Simulation summary

When amorphous (Ga$_{2}$O$_{3}$)$_{0.25}$(SnO$_{2}$)$_{0.333}$(In$_{2}$O$_{3}$)$_{0.139}$(ZnO)$_{0.278}$ is calculated with r2SCAN+rVV10 (remark: a learned potential made the glass; this method failed its lab check; its conductivities tend to be low), the Allen-Feldman thermal conductivity (600 K) is 0.902 W/(m K).

We ran r2SCAN+rVV10 on amorphous Hf65Al27Si8 oxide (remark: a learned potential made the glass; this method failed its lab check; its conductivities tend to be low) and found that its Allen-Feldman thermal conductivity (600 K) is 0.996 W/(m K).

We ran r2SCAN+rVV10 on amorphous (HfO$_{2}$)$_{0.722}$(Ta$_{2}$O$_{5}$)$_{0.183}$(BaO)$_{0.095}$ (remark: a learned potential made the glass; this method failed its lab check; its conductivities tend to be low) and found that its Allen-Feldman thermal conductivity (600 K) is 0.873 W/(m K).

We ran r2SCAN+rVV10 on amorphous In79W13Si8 oxide (remark: a learned potential made the glass; this method failed its lab check; its conductivities tend to be low) and found that its Allen-Feldman thermal conductivity (600 K) is 0.750 W/(m K).

When amorphous Si$_{64}$B$_{18}$H$_{13}$C$_{5}$ (density 2.414 g/cm³) is calculated with r2SCAN+rVV10 (remark: a learned potential made the glass; this method failed its lab check; its conductivities tend to be low), the Allen-Feldman thermal conductivity (100 K) is 0.416 W/(m K), the Allen-Feldman thermal conductivity (150 K) is 0.554 W/(m K), the Allen-Feldman thermal conductivity (200 K) is 0.636 W/(m K), the Allen-Feldman thermal conductivity (250 K) is 0.686 W/(m K), the Allen-Feldman thermal conductivity (400 K) is 0.753 W/(m K) and the Allen-Feldman thermal conductivity (500 K) is 0.771 W/(m K).

We ran r2SCAN+rVV10 on amorphous In$_{2}$O$_{3}$-WO$_{3}$ (molar ratio 83.5:16.5) (remark: a learned potential made the glass; this method failed its lab check; its conductivities tend to be low) and found that its Allen-Feldman thermal conductivity (600 K) is 0.850 W/(m K).

When amorphous TiO$_{2}$–La$_{2}$O$_{3}$ (86.4 mol% TiO$_{2}$, 13.6 mol% La$_{2}$O$_{3}$) is calculated with r2SCAN+rVV10 (remark: a learned potential made the glass; this method failed its lab check; its conductivities tend to be low), the Allen-Feldman thermal conductivity (600 K) is 1.13 W/(m K).

We ran r2SCAN+rVV10 on amorphous (HfO$_{2}$)$_{0.47}$(SiO$_{2}$)$_{0.31}$(ZrO$_{2}$)$_{0.13}$(MgO)$_{0.09}$ (remark: a learned potential made the glass; this method failed its lab check; its conductivities tend to be low) and found that its Allen-Feldman thermal conductivity (100 K) is 0.365 W/(m K), its Allen-Feldman thermal conductivity (150 K) is 0.511 W/(m K), its Allen-Feldman thermal conductivity (200 K) is 0.619 W/(m K), its Allen-Feldman thermal conductivity (250 K) is 0.699 W/(m K), its Allen-Feldman thermal conductivity (400 K) is 0.832 W/(m K) and its Allen-Feldman thermal conductivity (500 K) is 0.875 W/(m K).

When amorphous Sn80Si12Al8 oxide is calculated with r2SCAN+rVV10 (remark: a learned potential made the glass; this method failed its lab check; its conductivities tend to be low), the Allen-Feldman thermal conductivity (100 K) is 0.403 W/(m K), the Allen-Feldman thermal conductivity (150 K) is 0.542 W/(m K), the Allen-Feldman thermal conductivity (200 K) is 0.639 W/(m K), the Allen-Feldman thermal conductivity (250 K) is 0.708 W/(m K), the Allen-Feldman thermal conductivity (400 K) is 0.817 W/(m K) and the Allen-Feldman thermal conductivity (500 K) is 0.850 W/(m K).

When amorphous In$_{2}$O$_{3}$-ZnO (molar ratio 85.2:14.8) is calculated with r2SCAN+rVV10 (remark: a learned potential made the glass; this method failed its lab check; its conductivities tend to be low), the Allen-Feldman thermal conductivity (600 K) is 0.884 W/(m K).

When amorphous SnO$_{2}$–ZnO–WO$_{3}$ (77 mol% SnO$_{2}$, 13 mol% ZnO, 10 mol% WO$_{3}$) is calculated with r2SCAN+rVV10 (remark: a learned potential made the glass; this method failed its lab check; its conductivities tend to be low), the Allen-Feldman thermal conductivity (100 K) is 0.398 W/(m K), the Allen-Feldman thermal conductivity (150 K) is 0.528 W/(m K), the Allen-Feldman thermal conductivity (200 K) is 0.618 W/(m K), the Allen-Feldman thermal conductivity (250 K) is 0.681 W/(m K), the Allen-Feldman thermal conductivity (400 K) is 0.783 W/(m K) and the Allen-Feldman thermal conductivity (500 K) is 0.814 W/(m K).

We ran r2SCAN+rVV10 on amorphous SnO$_{2}$-Ga$_{2}$O$_{3}$-In$_{2}$O$_{3}$ (molar ratio 88.3:7.3:4.5) (remark: a learned potential made the glass; this method failed its lab check; its conductivities tend to be low) and found that its Allen-Feldman thermal conductivity (600 K) is 0.976 W/(m K).

We ran r2SCAN+rVV10 on amorphous Te$_{80}$Ge$_{20}$ (remark: a learned potential made the glass; this method failed its lab check; its conductivities tend to be low) and found that its Allen-Feldman thermal conductivity (600 K) is 0.125 W/(m K).

When amorphous Si77Y23 oxynitride with 47% N is calculated with r2SCAN+rVV10 (remark: a learned potential made the glass; this method failed its lab check; its conductivities tend to be low), the Allen-Feldman thermal conductivity (100 K) is 0.395 W/(m K), the Allen-Feldman thermal conductivity (150 K) is 0.582 W/(m K), the Allen-Feldman thermal conductivity (200 K) is 0.721 W/(m K), the Allen-Feldman thermal conductivity (250 K) is 0.824 W/(m K), the Allen-Feldman thermal conductivity (400 K) is 1.01 W/(m K) and the Allen-Feldman thermal conductivity (500 K) is 1.07 W/(m K).

When amorphous (SiO$_{2}$)$_{0.701}$(K$_{2}$O)$_{0.195}$(P$_{2}$O$_{5}$)$_{0.104}$ is calculated with r2SCAN+rVV10 (remark: a learned potential made the glass; this method failed its lab check; its conductivities tend to be low), the Allen-Feldman thermal conductivity (600 K) is 0.665 W/(m K).

We ran r2SCAN+rVV10 on amorphous (La$_{2}$O$_{3}$)$_{0.5}$(Nb$_{2}$O$_{5}$)$_{0.37}$(Ta$_{2}$O$_{5}$)$_{0.13}$ (remark: a learned potential made the glass; this method failed its lab check; its conductivities tend to be low) and found that its Allen-Feldman thermal conductivity (100 K) is 0.385 W/(m K), its Allen-Feldman thermal conductivity (150 K) is 0.508 W/(m K), its Allen-Feldman thermal conductivity (200 K) is 0.596 W/(m K), its Allen-Feldman thermal conductivity (250 K) is 0.658 W/(m K), its Allen-Feldman thermal conductivity (400 K) is 0.759 W/(m K) and its Allen-Feldman thermal conductivity (500 K) is 0.790 W/(m K).

When amorphous La$_{0.61}$Al$_{0.29}$Ba$_{0.1}$O$_{0.87}$N$_{0.39}$ is calculated with r2SCAN+rVV10 (remark: a learned potential made the glass; this method failed its lab check; its conductivities tend to be low), the Allen-Feldman thermal conductivity (100 K) is 0.382 W/(m K), the Allen-Feldman thermal conductivity (150 K) is 0.503 W/(m K), the Allen-Feldman thermal conductivity (200 K) is 0.584 W/(m K), the Allen-Feldman thermal conductivity (250 K) is 0.638 W/(m K), the Allen-Feldman thermal conductivity (400 K) is 0.719 W/(m K) and the Allen-Feldman thermal conductivity (500 K) is 0.742 W/(m K).

We ran r2SCAN+rVV10 on amorphous (HfO$_{2}$)$_{0.802}$(Al$_{2}$O$_{3}$)$_{0.198}$ (remark: a learned potential made the glass; this method failed its lab check; its conductivities tend to be low) and found that its Allen-Feldman thermal conductivity (600 K) is 1.03 W/(m K).

We ran r2SCAN+rVV10 on amorphous Ga42Ge30W20In8 oxide (remark: a learned potential made the glass; this method failed its lab check; its conductivities tend to be low) and found that its Allen-Feldman thermal conductivity (600 K) is 0.619 W/(m K).

We ran r2SCAN+rVV10 on amorphous (HfO$_{2}$)$_{0.571}$(La$_{2}$O$_{3}$)$_{0.242}$(ZrO$_{2}$)$_{0.186}$ (remark: a learned potential made the glass; this method failed its lab check; its conductivities tend to be low) and found that its Allen-Feldman thermal conductivity (100 K) is 0.406 W/(m K), its Allen-Feldman thermal conductivity (150 K) is 0.550 W/(m K), its Allen-Feldman thermal conductivity (200 K) is 0.654 W/(m K), its Allen-Feldman thermal conductivity (250 K) is 0.727 W/(m K), its Allen-Feldman thermal conductivity (400 K) is 0.837 W/(m K) and its Allen-Feldman thermal conductivity (500 K) is 0.869 W/(m K).

When amorphous Ga$_{2}$O$_{3}$–In$_{2}$O$_{3}$–SnO$_{2}$ (40.7 mol% Ga$_{2}$O$_{3}$, 22 mol% In$_{2}$O$_{3}$, 37.4 mol% SnO$_{2}$) is calculated with r2SCAN+rVV10 (remark: a learned potential made the glass; this method failed its lab check; its conductivities tend to be low), the Allen-Feldman thermal conductivity (600 K) is 0.956 W/(m K).

When amorphous La50Hf40Pb10 oxide is calculated with r2SCAN+rVV10 (remark: a learned potential made the glass; this method failed its lab check; its conductivities tend to be low), the Allen-Feldman thermal conductivity (100 K) is 0.392 W/(m K), the Allen-Feldman thermal conductivity (150 K) is 0.518 W/(m K), the Allen-Feldman thermal conductivity (200 K) is 0.605 W/(m K), the Allen-Feldman thermal conductivity (250 K) is 0.664 W/(m K), the Allen-Feldman thermal conductivity (400 K) is 0.751 W/(m K) and the Allen-Feldman thermal conductivity (500 K) is 0.776 W/(m K).

When amorphous TiO$_{2}$–Ta$_{2}$O$_{5}$ (94.2 mol% TiO$_{2}$, 5.8 mol% Ta$_{2}$O$_{5}$) is calculated with r2SCAN+rVV10 (remark: a learned potential made the glass; this method failed its lab check; its conductivities tend to be low), the Allen-Feldman thermal conductivity (100 K) is 0.473 W/(m K), the Allen-Feldman thermal conductivity (150 K) is 0.704 W/(m K), the Allen-Feldman thermal conductivity (200 K) is 0.876 W/(m K), the Allen-Feldman thermal conductivity (250 K) is 1.00 W/(m K), the Allen-Feldman thermal conductivity (400 K) is 1.21 W/(m K) and the Allen-Feldman thermal conductivity (500 K) is 1.27 W/(m K).

When amorphous (HfO$_{2}$)$_{0.485}$(Ta$_{2}$O$_{5}$)$_{0.212}$(BaO)$_{0.303}$ is calculated with r2SCAN+rVV10 (remark: a learned potential made the glass; this method failed its lab check; its conductivities tend to be low), the Allen-Feldman thermal conductivity (600 K) is 0.681 W/(m K).